Simulation summary

Crystal & Space group & Method & Remark & Result & expt. \\
\hline
amorphous As21Ge7Se72 & - & a learned potential & - & dens. 4.144 g/cm^3; atomic number density 32.124 atoms/nm³; mean coordination number ⟨r⟩ 2.354 & - \\
Cu$_3$ScS$_3$ & R$\bar{3}$, No. 148 & r²SCAN & - & crystallographic density D$_x$ 4.85 g/cm^3; energy above the convex hull of competing phases 10 meV/atom; energy of cohesion 4.45 eV per atom & - \\
Ti$_2$Au$_2$Ga & Cmmm, No. 65 & r²SCAN & elastically unstable & crystallographic density D$_x$ 11.1 g/cm^3 & - \\
Mg2In3Ga4 & P-1 & r²SCAN & - & crystallographic density D$_x$ 5.75 g/cm^3 & - \\
melt-quenched amorphous Zn$_{0.55}$Sn$_{0.3}$In$_{0.15}$O$_{1.375}$ & - & r²SCAN+rVV10 & a learned potential made the glass & mass density ρ$_m$ 6.14 g/cm^3 & - \\
melt-quenched amorphous In$_{0.89}$W$_{0.11}$O$_{1.665}$ & - & r²SCAN+rVV10 & a learned potential made the glass & mass density ρ$_m$ 6.99 g/cm^3 & - \\
melt-quenched amorphous SiO$_2$-CaO (27 mol% CaO, balance SiO$_2$) & - & r²SCAN+rVV10 & a learned potential made the glass & mass density ρ$_m$ 2.59 g/cm^3 & - \\
melt-quenched amorphous Te$_{48}$Ge$_{35}$As$_{17}$ & - & r²SCAN+rVV10 & a learned potential made the glass & mass density ρ$_m$ 5.35 g/cm^3 & - \\
ScIn$_3$S$_6$ & C2/c, No. 15 & r²SCAN+rVV10 & - & crystallographic density D$_x$ 4.14 g/cm^3; energy above the convex hull of competing phases 27 meV/atom; energy of cohesion 4.17 eV per atom & - \\
Ru$_2$B$_3$ & P6$_3$/mmc, No. 194 & r²SCAN & - & crystallographic density D$_x$ 8.32 g/cm^3; energy above the convex hull of competing phases -28 meV/atom; energy of cohesion 6.57 eV per atom; N(E$_F$) 0.19 per eV per atom & density = 8.32 g/cm³ (hexagonal, theoretical density from lattice) \\
AuSi$_{31}$ & Cm, No. 8 & r²SCANh & - & crystallographic density D$_x$ 2.76 g/cm^3; energy above the convex hull of competing phases 69 meV/atom & - \\
AgAu2TaSe4 & P-42m & r²SCAN+rVV10 & - & crystallographic density D$_x$ 7.46 g/cm^3; energy above the convex hull of competing phases 90 meV/atom; energy of cohesion 4.08 eV per atom & - \\